We ran r2SCAN0 on Ca9 O32 Sr23 in P4/mmm and found that its cell volume V is 1030 Å³ and its number of atoms in the cell is 64. When Al10 Ta1 W1 in P312 is calculated with DFT-PBEsol, the cell volume V (12 atoms) is 186.5 Å³ and the volume per atom is 15.54 Å³. We ran DFT (r2SCAN) on Ga2 Mo1 N4 in R$\bar{3}$ and found that its cell volume V (hexagonal axes) is 1721 Å³ and its number of atoms in the cell is 126. When Sr2HfZrO6 in P4/mmm is calculated with DFT-PBEsol, the cell volume V is 139.6 Å³ and the number of atoms in the cell is 10. When Au8 Mo1 W1 in Cmmm is calculated with HSE03, the cell volume V is 339.8 Å³, the number of formula units Z is 2 and the volume per atom is 16.99 Å³. We ran DFT (r2SCAN) on B2 O6 Ti1 Zn1 in R$\bar{3}$ and found that its cell volume V (hexagonal axes) is 273.3 Å³ and its number of atoms in the cell is 30. When Ba2 Fe1 Mo1 O6 in Immm is calculated with r2SCAN+U, the cell volume V is 269.4 Å³ and the number of formula units Z is 2. When K1 Sc1 Te2 in R$\bar{3}$m is calculated with DFT-PBEsol, the cell volume V (hexagonal axes, 12 atoms) is 376.8 Å³ and the volume per atom is 31.40 Å³. We ran hybrid DFT (HSE06) on C4 Hf1 Ta1 W2 in Cmmm and found that its cell volume V (Z = 2) is 173.9 Å³. When Ag1 C2 K1 in P4/mmm is calculated with PET-OMAD-S (machine-learned potential), the cell volume V (Z = 1) is 93.95 Å³. When La1 Pt4 Si1 in Cmmm is calculated with vdW-DF-cx, the cell volume V is 213.7 Å³ and the number of formula units Z is 2. When H4 K2 Mg1 in I4/mmm is calculated with SevenNet-0 (machine-learned potential), the cell volume V (14 atoms) is 223.4 Å³. When Cd3 Te4 Zn1 in P$\bar{4}$3m is calculated with Stillinger-Weber (force field), the cell volume V is 260.1 Å³, the number of atoms in the cell is 8 and the volume per atom is 32.52 Å³. We ran r2SCAN+rVV10 on C11H12OS2 in P-1 and found that its cell volume V is 498.2 Å³ and its number of atoms in the cell is 52. When Mo1 Ta2 V1 in Fm$\bar{3}$m is calculated with AM05, the cell volume V (16 atoms) is 253.1 Å³. We ran DFT (r2SCAN) on N1 Nb3 P3 Ta1 in Pm and found that its cell volume V is 117.5 Å³ and its number of formula units Z is 1. We ran r2SCAN+rVV10 on wolframite NiWO$_{4}$ and found that its cell volume V (Z = 2) is 125.9 Å³ and its volume per atom is 10.49 Å³. We ran hybrid DFT (HSE06) on HfZrO in P3m1 and found that its cell volume V (3 atoms) is 46.83 Å³. When Co1 Ni3 in P4/nmm is calculated with DFT (r2SCAN), the cell volume V is 84.64 Å³, the number of formula units Z is 2 and the volume per atom is 10.58 Å³. When Au4 Li1 Y1 in R3m is calculated with PET-MAD-S 1.6 (machine-learned potential), the cell volume V (hexagonal axes, Z = 3) is 330.4 Å³. When Al3 Sc1 in P6$_{3}$/mmc is calculated with DFT (r2SCAN), the cell volume V is 273.6 Å³ and the number of formula units Z is 4. We ran DFT (r2SCAN) on Al1 Re1 Si1 in P4/nmm and found that its cell volume V is 81.05 Å³ and its number of atoms in the cell is 6. When LaAuZn2Sn in I4mm is calculated with r2SCAN+SOC, the cell volume V is 220.1 Å³, the number of formula units Z is 2 and the volume per atom is 22.01 Å³. We ran DFT-PBEsol on CaF2-type CoSi$_{2}$ and found that its cell volume V (Z = 4) is 150.0 Å³ and its volume per atom is 12.50 Å³.